According to DFT (PBEsol), CuY₂CsS₄ [Cmcm, orthorhombic] has a unit-cell volume (Z = 4) of 746.2 Å³. At the revPBE level, Hf₂CaBaO₆ [Amm2, orthorhombic] shows a volume of the conventional unit cell of 292.1 Å³ and a number of formula units Z of 2. According to rMS-RPBEl, ZrGa2-type Al₂Ti has a unit cell volume (12 atoms) of 192.6 Å³. At the r2SCAN+rVV10 level, NiCuLiF₆ [R3̄, rhombohedral] shows a volume of the unit cell (hexagonal axes, 54 atoms) of 567.0 Å³. According to r2SCAN+rVV10, RuMo2Se4 [P-1] has a unit cell volume of 296.9 Å³, a number of atoms in the cell of 14 and a volume per atom of 21.21 Å³. At the r2SCAN+D3(BJ) level, W₂SSe₃ [Pmn2₁, orthorhombic] shows a volume of the conventional unit cell of 239.2 Å³ and a number of formula units Z of 2. According to r2SCAN meta-GGA, Ge2Sb2STe4 [Cm] has a cell volume (Z = 2) of 557.8 Å³. According to r2SCAN+rVV10, Mg₂La₃P₂S₂ [R3̄m, rhombohedral] has a conventional cell volume (hexagonal axes, 27 atoms) of 635.0 Å³. According to r2SCAN meta-GGA, Ti3Fe3GaGe2 [P-62m] has a volume of the unit cell (9 atoms) of 127.3 Å³ and a volume per atom of 14.14 Å³. According to PW91, ordered Hf₀.₂₅Ti₀.₇₅Si [Pmn2₁, orthorhombic] has a cell volume of 249.8 Å³, a number of atoms in the cell of 16 and a volume per atom of 15.61 Å³. At the r2SCAN meta-GGA level, Zr5CdPb3 [P63/mcm] shows a unit-cell volume of 409.5 Å³ and a number of atoms in the cell of 18. At the r2SCAN+rVV10 level, ZrTiSnS6 [Cm] shows a unit cell volume (18 atoms) of 396.5 Å³.